Calculated properties

1. tetragonal ordered Ga0.2Al0.8As in No. 119: PET-OMAD-S (machine-learned potential) lowest optical-branch frequency at the BZ center (negative for an imaginary mode) 62.75 cm-1
2. orthorhombic barium gold tin telluride BaAu2SnTe4 in No. 23: GAM (remark: doubtful: it relaxed to a cell whose proportions differ from the given one's by over 8%) lowest optical-branch frequency at the BZ center (negative for an imaginary mode) 21.46 cm-1
3. tetragonal MgMnCo2 intermetallic in No. 123: PBEsol lowest optical-branch frequency at the BZ center (negative for an imaginary mode) 194.3 cm-1
4. trigonal W3MoS3Se5 in No. 156, ε_biax = +2% in the (0001) plane: rVV10 lowest optical-branch frequency at the BZ center (negative for an imaginary mode) 15.03 cm-1
5. orthorhombic MgY2Ir2 intermetallic in No. 71, external pressure of 1.5 GPa: r2SCAN lowest optical-branch frequency at the BZ center (negative for an imaginary mode) 95.53 cm-1
6. chalcopyrite CuInTe2, under uniaxial strain of -2% in the [100] direction: PBEsol lowest optical-branch frequency at the BZ center (negative for an imaginary mode) 47.59 cm-1
7. monoclinic ZnGaAlS2O2 in No. 5, ε_biax = -2% in the (001) plane: r2SCAN lowest optical-branch frequency at the BZ center (negative for an imaginary mode) 106.1 cm-1
8. tetragonal Mg3ScAg4 intermetallic in No. 123: HSE06 lowest optical-branch frequency at the BZ center (negative for an imaginary mode) 49.40 cm-1